DFT results

We ran r²SCAN on AuPtGe3 (C2/m) and found that its unscreened free-electron (Drude) plasma energy is 4.64 eV, its unscreened plasma energy (minimum over polarisation directions) is 3.54 eV, its energy of the lowest-lying plasmon is 16.96 eV, its plasmonic figure of merit −ε′/ε″ at 633 nm is 0.15, its solar absorptance at zero transmittance is 35 % and its visible light transmittance of a 10 nm film is 18 %.